Task: estimate the PET-OMat-S (machine-learned potential) result for Al4 Cu1 Rh1 [P4/mmm, no. 123].
Answer: volume of the unit cell (Z = 1) 100.4 Å³

Task: estimate the r²SCAN result for Bi1 Mn1 Pd5 [P4/mmm, no. 123].
Answer: unit-cell volume 121.0 Å³, number of formula units Z 1 and volume per atom 17.28 Å³